- intermetallic In5Ga2Sn2 (No. 12): DFT (r2SCAN) R at λ = 450 nm 80 %, R at λ = 550 nm 80 %, R at λ = 633 nm 81 %, R at λ = 650 nm 81 %
- barium magnesium chloride BaMg2Cl6 (No. 162): an optimally tuned hybrid (PBE-based) tuned short-range Hartree–Fock exchange fraction 49.3 %, spread Ω of the Wannier function used in the optimal tuning 1.38 Å²
- copper oxide CuO (No. 15): r²SCAN+U+rVV10 bulk modulus 140 GPa
- calcium yttrium telluride Ca2Y3Te6 (No. 12): r²SCAN+rVV10 orbital-resolved DOS at EF for Ca 3d (eV⁻¹ per Ca atom) 0.23, orbital-resolved DOS at EF for Y 4d (eV⁻¹ per Y atom) 0.70, orbital-resolved DOS at EF for Te 5s (eV⁻¹ per Te atom) 0.002, orbital-resolved DOS at EF for Te 5p (eV⁻¹ per Te atom) 0.043
- Ga in place of Si at the interface of C54-TiSi2(010) on Si(001), 1.35×10¹⁴ per cm²: hybrid DFT (HSE06) (remark: an idealized interface; the same calculation in r2SCAN failed its lab check) electron Schottky barrier height 0.42 eV, φB,p 0.73 eV
- TiOsGe (Ima2): DFT (r2SCAN) volume per atom 15.0 A^3/atom
- AsSCl (No. 11): PBEsol+D3 minimum optical phonon frequency ω_min at the Γ point (imaginary modes negative) 81.82 1/cm
- zinc blende Si0.5Ge0.5 (No. 216), P(Si)–V(Ge), an ordered alloy: hybrid DFT (HSE06) (remark: P_Si–v_Ge(0) can rearrange into a lower defect; shallow levels aren't counted) highest stable charge state q_max 0 e
- Sr2MnGe2O7 (P-421m): r²SCAN+U phonon cut-off frequency ν_max 865 1/cm, frequency of the uppermost LO branch as q → 0 865 1/cm, phonon band centre 337 1/cm, Debye temperature from the first moment of the phonon density of states 646 K, largest gap in the phonon spectrum 164 1/cm, phonon zero-point energy EZP 62.6 meV atom⁻¹
- Y2InSn (Amm2): DFT (r2SCAN) (remark: metallic, and in good metals electrons carry most of the heat) electronic thermal conductivity from the Wiedemann–Franz law at room temperature 20 W/m-K, B/G 1.67, speed of sound (longitudinal) 4.42 km s⁻¹, transverse wave speed cT 2.55 km s⁻¹, average elastic wave velocity vm 2.83 km s⁻¹, T_Debye 278 K, κL,min 0.58 W/m-K
- AlAgTeSe (No. 9): r²SCAN and r²SCAN+rVV10 (remark: signs depend on the cell's orientation) r42 -2.98 pm/V, r51 2.89 pm/V, r23 -2.64 pm/V, r13 2.55 pm/V, r53 1.12 pm/V, r11 0.97 pm/V
- stannite-type ZnCu2SiS4: r²SCAN+SOC intrinsic a-axis conductivity per unit relaxation time (σa/τ) at T = 900 K 0.00030 ×10¹⁸ per Ω m s, intrinsic electrical conductivity in the c direction divided by the relaxation time at 900 K 0.00022 ×10¹⁸ per Ω m s
- lanthanum yttrium telluride LaYTe3 (No. 63): hybrid DFT (HSE06) calculated energy band gap 0.57 eV
- ordered Ge0.5Si0.5O2 (No. 82): DFT (r2SCAN) constant-volume temperature coefficient of the bandgap at room temperature -1.39 meV/K, zero-point vibrational correction to the bandgap without lattice expansion -826 meV, vibrational correction to the static bandgap at room temperature without lattice expansion -1092 meV
- BaSr2Ca4 (P3m1): DFT (PBEsol) enthalpy of formation 0.03 eV atom⁻¹
- BiITe/WSSe heterobilayer: r²SCAN+rVV10 Eb 14.2 meV/Å², interlayer separation 3.65 Å, potential step due to the interface dipole 0.00899 eV
- C4H12F4O2Se2Sn2 (No. 2): HSE06+BSE electron–hole binding energy of the lowest direct excitonic state 1.558 eV, EX (lowest bright state) 3.412 eV, refractive index at λ = 589 nm from the Bethe–Salpeter equation 1.961
- intermetallic Ti12ZnAl3 (No. 123): DFT (r2SCAN) principal EFG component Vzz at the Zn site 0.09 ×10²¹ V/m², Zn quadrupolar asymmetry parameter ηQ 0.00, Zn quadrupolar coupling magnitude 0.255 MHz, position of the highest-frequency peak in the zinc NQR spectrum 0.077 MHz
- SbS2 (C2/m), S vacancy, site 4i at 0.49 0 0.68, in the growth that favours it most: r²SCAN+rVV10 with HSE06 band edges (remark: further charges may be stable) formation energy ΔEf with the Fermi level at the center of the bandgap 0.54 eV
- Y2VIr4Si3 (P-4m2): DFT (r2SCAN) principal EFG component Vzz at the Y site 4.04 ×10²¹ V/m², Y quadrupolar asymmetry parameter ηQ 0.42, principal EFG component Vzz at the V site -0.03 ×10²¹ V/m²
- β-Ga2O3 (No. 12), Ag(i): DD-RSH-CAM (remark: further charges may be stable) (3+/2+) level relative to the valence band maximum 1.26 eV, (3+/2+) level's depth below the conduction band minimum 4.47 eV, (2+/+) level relative to the valence band maximum 1.83 eV, (2+/+) level's depth below the conduction band minimum 3.90 eV, (+/0) level relative to the valence band maximum 5.70 eV, (+/0) level's depth below the conduction band minimum 0.03 eV
- intermetallic Nb2Pt3 (No. 139): DFT (r2SCAN) magnetization M 0.00 Bohr magnetons per atom
- Ti2CSb (P63/mmc): Eliashberg theory (on r²SCAN's linear response, with PBEsol's spin-orbit correction) γ (r2SCAN, with SOC correction if any) 9.59 mJ/(mol K²), superconducting transition temperature from anisotropic Eliashberg theory in r2SCAN, including any correction for spin-orbit coupling 2.9 K, dimensionless e-ph coupling constant 0.56, isotropic Eliashberg Tc (r2SCAN, SOC-corrected where applicable) 2.4 K, r2SCAN London penetration depth λL in the clean limit, including any SOC correction 51 nm, r2SCAN superconducting coherence length in the clean limit, including any spin-orbit correction 163 nm
- cesium lanthanum neodymium selenide Cs2LaNdSe4 (No. 10): r²SCAN+rVV10 principal EFG component Vzz at the La site 4.33 ×10²¹ V/m², La quadrupolar asymmetry parameter ηQ 0.07, La quadrupolar coupling magnitude 21.6 MHz, position of the highest-frequency peak in the lanthanum NQR spectrum 4.62 MHz